Computed values

At the r2SCAN meta-GGA level, SrMn₂S₄ (space group Fdd2, No. 43) shows a square root of the a-axis mean-square displacement of Sr at 298 K of 0.112 Å, a square root of the b-axis mean-square displacement of Sr at 298 K of 0.107 Å, an rms thermal displacement of Sr atoms parallel to c at 298 K of 0.119 Å, a square root of the a-axis mean-square displacement of Mn at 298 K of 0.098 Å, a square root of the b-axis mean-square displacement of Mn at 298 K of 0.116 Å and an rms thermal displacement of Mn atoms parallel to c at 298 K of 0.096 Å.

At the r2SCAN meta-GGA level, FeB (space group Cmcm) shows a 450 nm reflectance of 46 %, a 550 nm reflectance of 46 %, a 633 nm reflectance of 50 % and a 650 nm reflectance of 51 %.

At the r²SCAN+rVV10 level, Pt₃Bi₄Te₂ (space group P31m, No. 157) shows an incompressibility of 53 GPa.

According to r2SCAN meta-GGA, Sr4PdGa (space group C2/c) has a saturation magnetisation μ_0M_s of 0.027 T and a spin polarization of the density of states at the Fermi level of 9 %.

According to r2SCAN meta-GGA, ScHfIn₂ (space group P4/mmm, No. 123) has an electronic density of states N(EF) with SO coupling of 0.53 per eV per atom.

According to AM05, TiNb (space group Fd3̄m, No. 227) (remark: without LO-TO splitting) has a highest Γ-point phonon frequency of 240 cm-1.

According to r²SCAN+rVV10, AcCCl (space group C2/m, No. 12) has a volume of 24.8 A^3/atom.

According to GFN1-xTB (tight binding), Ga₄As₃Bi (space group P4̄3m, No. 215) (under +4.5% shear between [001] and [110]) has an energy difference ΔE with respect to the unstrained lattice of 4.498 meV per atom and a shearing stress (τ) of 1.211 GPa.